Calculated properties

When FeCaBaN2 (C2/m) is calculated with DFT (r2SCAN), the elastic constant (C46) is 0.4 GPa.